Simulation summary

[DFT-HSE06] Mg2B24C (P-4n2, #118), (001) slab, top layer half a plane of B, then Mg, from the bulk band edges: conduction band minimum below the vacuum level = 2.09 eV
[DFT-HSE06] PuBr3-type dysprosium trichloride, (001) slab, top layer Cl, then DyCl, from the bulk band edges (remark: 4f levels left out): conduction band minimum below the vacuum level = 3.86 eV
[DFT-HSE06] BaSrCdAs2 (Cmc21), (110) surface, 8.7 Å film: conduction band minimum below the vacuum level = 1.91 eV
[DFT-r2SCAN] InSeO3F (P2_1/m, #11), (010) slab, 10.2 Å film: conduction band minimum below the vacuum level = 4.01 eV
[DFT-HSE06] silver indium tungsten oxide (AgInW2O8) (P2/c, #13), (110) slab, top layer O, then O, WO, In and O, from the bulk band edges: conduction band minimum below the vacuum level = 4.48 eV
[DFT-r2SCAN] SrCu2GeS4 (P3221), (0001) surface, ending in half a plane of Sr over S, from the bulk band edges: conduction band minimum below the vacuum level = 2.22 eV
[DFT-r2SCAN] KTb2CuS4 (Cmcm, #63), (011) slab, top layer S, then K and Tb, from the bulk band edges (remark: 4f levels left out): conduction band minimum below the vacuum level = 2.96 eV
[GAM] NaBi2NbO6 (P2_1/c, #14), (010) slab, 6.0 Å film: conduction band minimum below the vacuum level = 2.84 eV
[DFT-PBEsol] Li2SrAsH (Cmcm, #63), (100) slab, 4.2 Å film: conduction band minimum below the vacuum level = 2.01 eV
[DFT-HSE06] MgZn2F6 (P4_2/mnm, #136), (001) slab, top layer ZnF2, then MgF2, from the bulk band edges: conduction band minimum below the vacuum level = 2.01 eV
[DFT-r2SCAN] BiV3O9 (C222_1, #20), (010) slab, top layer 2 O, then 2 V, from the bulk band edges: conduction band minimum below the vacuum level = 6.20 eV
[r2SCAN+rVV10] Cs2ReO3Cl3 (Pnma), (100) surface, ending in Cs over O, from the bulk band edges: conduction band minimum below the vacuum level = 3.63 eV
[DFT-r2SCAN] barium cyanate (BaC2O2N2) (R-3c, #167), (10-110) slab, top layer O, then N, from the bulk band edges: conduction band minimum below the vacuum level = 1.17 eV
[DFT-HSE06] Sr2SeS (P4/mmm, #123), (001) slab, top layer SrSe, then SrS, from the bulk band edges: conduction band minimum below the vacuum level = 2.20 eV
[DFT-r2SCAN] Tl2TiO3 (Pnma), (101) surface, ending in Tl over Tl and O, from the bulk band edges: conduction band minimum below the vacuum level = 2.46 eV
[DFT-HSE06] ZnBe3O4 (I-42m, #121), (110) slab, top layer O, then 2 Be, from the bulk band edges: conduction band minimum below the vacuum level = 1.93 eV
[DFT-r2SCAN] brannerite-type magnesium metavanadate (C2/m, #12), (20-1) slab, top layer O, then V, from the bulk band edges: conduction band minimum below the vacuum level = 6.52 eV
[DFT-r2SCAN] Be2SeS (I-42d, #122), (103) slab, top layer half a plane of Be, then Se, from the bulk band edges: conduction band minimum below the vacuum level = 3.19 eV
[DFT-r2SCAN] Sr6CaZr(BO3)6 (R-3, #148), (10-11) slab, top layer Sr, then 2 O, from the bulk band edges: conduction band minimum below the vacuum level = -0.02 eV
[DFT-PBEsol] chromium(III) oxide chloride (CrOCl), 2D sheet, -1% uniaxial strain in its plane, at right angles to a shortest lattice vector: conduction band minimum below the vacuum level = 4.86 eV
[PBEsol+D3] corundum-type gallia, (0001) slab, 4.5 Å film: conduction band minimum below the vacuum level = 3.74 eV [observed: Ga2O3 (C2/m): surface electron affinity = 4 eV (approximate)]
[r2SCAN+rVV10] V2P4S13 (P-1), (001) surface, ending in P over S and 2 S, from the bulk band edges: conduction band minimum below the vacuum level = 4.88 eV